Simulation summary

- Hg2As3I [C2/c]: PET-OMat-S (machine-learned potential) unit cell volume 688.0 Å³, number of formula units Z 4
- Ba3LaSb3 [Cc]: r²SCAN+rVV10 unit cell volume 1077 Å³, number of formula units Z 4
- Hf4B3C [Pm-3m]: r²SCAN volume of the unit cell (Z = 1) 108.6 Å³
- ordered Ga0.75Al0.25As [Amm2]: PET-OMat-S+D3(BJ) (machine-learned potential) volume of the conventional unit cell (16 atoms) 366.5 Å³, volume per atom 22.91 Å³
- Pd2Ni2SiGe3 [Pm]: SevenNet-0 (machine-learned potential) cell volume (8 atoms) 117.7 Å³
- Ba2CN2Br2 [C2/m]: PBEsol unit cell volume 360.8 Å³, number of formula units Z 2
- SrGe2S3 [P-3m1]: r²SCAN cell volume (Z = 1) 135.0 Å³
- Sn7CsSe8S6 [R-3]: r²SCAN+rVV10 cell volume V (hexagonal axes) 3852 Å³, number of formula units Z 6
- TiSe2 [Pbcn]: GFN1-xTB (tight binding) (remark: doubtful: it relaxed to a cell whose proportions differ from the given one's by over 8%) unit cell volume 239.1 Å³, number of atoms in the cell 12
- In2O3 [P-3m1]: MACE-MPA-0 (machine-learned potential) unit-cell volume (Z = 1) 64.96 Å³, volume per atom 12.99 Å³
- La2OSe2 [Ibam]: AM05 volume of the conventional unit cell 473.2 Å³, number of formula units Z 4
- Mg2CaN2 [P-3m1]: PET-OMAD-S (machine-learned potential) volume of the conventional unit cell (Z = 1) 65.21 Å³, volume per atom 13.04 Å³
- BiCo2F9 [C2]: r²SCAN+U volume of the conventional unit cell (24 atoms) 329.3 Å³, volume per atom 13.72 Å³
- Li2CuSbS4 [I-42m]: r²SCAN cell volume 329.9 Å³, number of atoms in the cell 16
- PtTaGe [P21/m]: HSE06 cell volume (6 atoms) 96.43 Å³
- Ge3SiO8 [P2/m]: PBEsol volume of the conventional unit cell 108.3 Å³, number of formula units Z 1
- AgLuSSe [R-3m]: PBEsol unit cell volume (hexagonal axes) 518.6 Å³, number of atoms in the cell 24, volume per atom 21.61 Å³
- Ti2CoNi [I4/mmm]: PBEsol cell volume 206.1 Å³, number of atoms in the cell 16
- tetragonal ZnNi: r²SCAN conventional cell volume 23.12 Å³, number of atoms in the cell 2
- K2AgRhH6 [P-3m1]: PBEsol volume of the unit cell (Z = 1) 147.5 Å³
- Ta3W [Immm]: AM05 unit cell volume (8 atoms) 136.2 Å³, volume per atom 17.03 Å³
- La2O2Te [I4/mmm]: r²SCAN unit cell volume (Z = 2) 224.0 Å³, volume per atom 22.40 Å³
- TaBaO3 [P63/mmc]: r²SCAN cell volume V (30 atoms) 425.2 Å³
- GaNi4Y [Cmmm]: r²SCAN volume of the unit cell 165.3 Å³, number of atoms in the cell 12, volume per atom 13.78 Å³